First-principles data

r²SCAN run on orthorhombic SrHgAl [Imm2] finished: wavelength at the reflectance minimum = 410 nm, reflectivity at the dip = 48 %
r²SCAN run on CaAgIn3 [I4mm] finished: interband contribution to ε2 at 0.5 eV = 18, interband contribution to ε2 at 0.75 eV = 22, interband contribution to ε2 at 1 eV = 22, interband contribution to ε2 at 1.25 eV = 29, interband contribution to ε2 at 1.5 eV = 29, interband contribution to ε2 at 2 eV = 25
HSE06 + SOC run on ZnSe0.6875Te0.3125/Hg0.0625Mg0.9375S heterostructure, coherently strained to (110)-oriented ZnSe finished: conduction band offset ΔEc (positive if lower in the first layer) = -0.0398 eV, valence band offset ΔEv (positive if lower in the second layer) = 1.89 eV, computed bandgap of the first layer = 1.94 eV, computed bandgap of the second layer = 3.79 eV
r2SCAN+rVV10 run on triclinic C12H13N2O8V [P-1] finished: volume per atom = 9.5 Å3/atom
r²SCAN run on eta-carbide W3Mn3C finished: volume magnetization μ0M = 0.40 T, spin polarisation at the Fermi level = 10 %
r2SCAN + SOC run on cubic inverse perovskite Ca3SiO, holes in the valence band (remark: The undoped crystal's own electrons and holes change the coefficient by 10 μV/K or more up to 10¹⁸ per cm³ at 300 K, up to 10¹⁹ at 600 K and up to 10¹⁹ at 900 K, and the second set's often at heavier doping and lower temperature too. Those values hang on the gap, and on giving electrons and holes the same relaxation time. r2SCAN usually makes a gap too narrow. HSE06 gives these bands a gap of 0.46 eV) finished: thermopower at 300 K for a doping level of 1e+18 cm⁻³ = 334 μV K⁻¹, thermopower at 300 K for a doping level of 1e+19 cm⁻³ = 174 μV K⁻¹, thermopower at 300 K for a doping level of 1e+20 cm⁻³ = 60 μV K⁻¹
GGA-PBEsol run on AgAu5In4Sb4 [P-1] finished: volume per atom = 23.5 Å3/atom
r²SCAN run on tetragonal FePt6Ag [P4/mmm] finished: avg. Bader vol. (Fe) = 9.3 Å^3, avg. Bader vol. (Pt) = 16.4 Å^3, avg. Bader vol. (Ag) = 13.5 Å^3